DFT results

Interstitial C in amorphous LaAlO3 (mean over sites) was studied in HSE (remark: this method failed its lab check; a learned potential made the glass), where its (0/-) defect level above the top of the valence band equals 3.48 eV, its (0/-) defect level below the bottom of the conduction band equals 1.79 eV, its (-/2-) defect level above the top of the valence band equals 4.04 eV, its (-/2-) defect level below the bottom of the conduction band equals 1.23 eV, its (2-/3-) defect level above the top of the valence band equals 4.01 eV and its (2-/3-) defect level below the bottom of the conduction band equals 1.26 eV.
Within r2SCAN+rVV10, C9H21ClF3N3Si (R3c) is found to have a B/G of 1.97, a speed of sound (longitudinal) of 3.81 km s⁻¹, a transverse elastic wave velocity v_t of 2.10 km s⁻¹, a mean sound velocity v_m of 2.34 km s⁻¹, a Debye temperature (Θ_D) of 345 K and a minimum phonon thermal conductivity of 1.1 W/m-K.
MnFe4SiB2 (I4/mcm) was studied in r²SCAN, where its electric field gradient V_zz at Si equals 0.24 ×10²¹ V/m², its quadrupole asymmetry parameter for silicon equals 0.00, its electric field gradient V_zz at B equals -0.28 ×10²¹ V/m², its quadrupole asymmetry parameter for boron equals 0.76, its absolute value of the nuclear quadrupole coupling constant of boron equals 0.277 MHz and its frequency of the uppermost B NQR line equals 0.151 MHz.
Within r²SCAN, the Ni-Au-In compound Ni2Au2In (Imma) is found to have an average partial charge on nickel by Bader partitioning of 0.08 e, an average partial charge on gold by Bader partitioning of -0.44 e and an average partial charge on indium by Bader partitioning of 0.72 e.
Si2BP (I-42d) was studied in r²SCAN, where its static dielectric constant equals 12.
PuPt (Cmcm) was studied in GGA-PBEsol, where its calculated band-gap energy equals 0.0 eV.
BaSrCa2S4 (barium strontium calcium sulfide) (Imma) was studied in HSE, where its high-frequency relative permittivity equals 4.41, its refraction index equals 2.10, its birefringence equals 0.005, its below-bandgap Fresnel reflectance equals 0.126 and its electronic polarisability equals 26.7 Å³ per formula unit.
Hole carriers in BaIn2P2 (barium indium phosphide) (P21/m) was studied in HSE06+SOC, where its maximum PF/τ at 300 K equals 4.7 ×10¹⁰ W/(m K² s), its maximum PF/τ at 600 K equals 13 ×10¹⁰ W/(m K² s) and its maximum PF/τ at 900 K equals 21 ×10¹⁰ W/(m K² s).
Within r²SCAN, CaIrZnIn (C2/m) is found to have an elastic stiffness C11 of 87.6 GPa, an elastic stiffness C12 of 38.8 GPa, an elastic stiffness C13 of 35.4 GPa, an elastic stiffness C22 of 116 GPa, an elastic stiffness C23 of 77.1 GPa and an elastic stiffness C33 of 93.5 GPa.
Within r²SCAN, Y6Ni2Ge (Immm) is found to have a D(E_F) of 0.92 per eV per atom.
Within r2SCAN with HSE06 band edges, the oxygen self-interstitial in ordered Hf0.25Ti0.75O2 (P-1) (at the allowed chemical potentials that minimize its formation energy) is found to have a defect formation energy ΔH_D,q (q = +2, E_F = E_V) of 1.20 eV, a defect formation energy ΔH_D,q (q = +1, E_F = E_V) of 1.82 eV, a defect formation energy ΔH_D,q (q = 0, E_F = E_V) of 3.06 eV, a defect formation energy ΔH_D,q (q = -1, E_F = E_V) of 5.49 eV and a defect formation energy ΔH_D,q (q = -2, E_F = E_V) of 7.29 eV.
Within r2SCAN+rVV10 with HSE06 band edges, I-42d CuGaTe2(110) on I-42d CuInSe2(110) is found to have an E_v(CuGaTe2) - E_v(CuInSe2) of 0.503 eV and an E_c(CuGaTe2) - E_c(CuInSe2) of 0.961 eV.
the Sr-Pt-Sn-Bi compound SrPt2SnBi (P21/m) was studied in r2SCAN+rVV10, where its electron occupation of the 5d subshell per platinum atom equals 9.2, its normalized first moment of the occupied Pt 5d projected density of states about E_F equals -3.32 eV, its electron occupation of the 5s subshell per tin atom equals 1.5, its normalized first moment of the occupied Sn 5s projected density of states about E_F equals -7.93 eV, its electron occupation of the 5p subshell per tin atom equals 2.9 and its normalized first moment of the occupied Sn 5p projected density of states about E_F equals -3.48 eV.
beta-oxovanadium(V) phosphate (Pnma) (absolute temperature 600 K) was studied in r²SCAN, where its wavenumber below which vibrational modes carry 50% of the heat current equals 77 cm⁻¹ and its wavenumber below which vibrational modes carry 90% of the heat current equals 413 cm⁻¹.
Holes in AgRhGeS4 (Imma) was studied in r2SCAN+SOC (remark: The undoped crystal's own electrons and holes change the coefficient by 10 μV/K or more up to 10¹⁹ per cm³ at 900 K, and the second set's often at heavier doping and lower temperature too. Those values hang on the gap, and on giving electrons and holes the same relaxation time. r2SCAN usually makes a gap too narrow. HSE06 gives these bands a gap of 1.52 eV), where its maximum PF/τ at 300 K equals 13 ×10¹⁰ W/(m K² s), its maximum PF/τ at 600 K equals 37 ×10¹⁰ W/(m K² s) and its maximum PF/τ at 900 K equals 52 ×10¹⁰ W/(m K² s).
Within r2SCAN+rVV10, amorphous Si93Al7 oxynitride with 48% N (remark: a learned potential made the glass; this method failed its lab check; its conductivities tend to be low) is found to have an Allen–Feldman thermal conductivity κ_AF at 300 K of 1.12 W/m-K and an α(300 K) of 0.578 mm²/s.
MgGaAlS4 (magnesium gallium aluminum sulfide) (I-4) was studied in r²SCAN, where its m_e* (∥ ab) equals 0.32 m_e and its electron effective mass along the c axis equals 0.46 m_e.
the Pd-Au-Sn compound Pd8AuSn2 (Immm) was studied in r²SCAN, where its cell length a equals 4.167 Å, its lattice constant b equals 7.261 Å, its cell length c equals 12.06 Å, its density ρ equals 11.70 g/cm³, its ⟨d_NN⟩ equals 2.713 Å and its minimum nearest-neighbour distance equals 2.687 Å.
SrPd3O6 (strontium palladium oxide) (Cmmm) was studied in r²SCAN, where its elastic stiffness C44 equals 38.4 GPa, its elastic stiffness C55 equals 43.7 GPa and its elastic stiffness C66 equals 88.1 GPa.
Neutral interstitial lithium in Ba3Mn2WO9 (barium manganese tungsten oxide) (P-3m1) (30 atoms/cell) was studied in BEEF-vdW (remark: doubtful: the moment doesn't fit the electron count, so bands are partly filled on this k-mesh), where its total magnetic moment per cell equals 16.87 μB and its max. atomic spin moment m_s equals 3.889 μB.
Within HSE, a (001)-oriented surface of Ti-Ir-Ga compound Ti8Ir2Ga (C2/m) (slab thickness = 11.9 Å) is found to have a work function φ of 3.5 eV.
Within r²SCAN, Sr4InGe3 (strontium indium germanide) (Pmm2) is found to have an elastic stiffness C44 of 24.2 GPa, an elastic stiffness C55 of 27.4 GPa and an elastic stiffness C66 of 38.3 GPa.
Within HSEsol, a free-standing 2D crystal of Sc2S2BrI (Pmm2) (1 ML) (remark: doubtful) is found to have a surface electron affinity (EA) of 4.0 eV.
Within r²SCAN, Ca2Pt4Ge3Bi (P-4m2) is found to have an electric field gradient V_zz at Ca of 1.02 ×10²¹ V/m², a quadrupole asymmetry parameter for calcium of 0.27, an absolute value of the nuclear quadrupole coupling constant of calcium of 1.00 MHz, a frequency of the uppermost Ca NQR line of 0.213 MHz, an electric field gradient V_zz at Bi of -33.1 ×10²¹ V/m² and a quadrupole asymmetry parameter for bismuth of 0.00.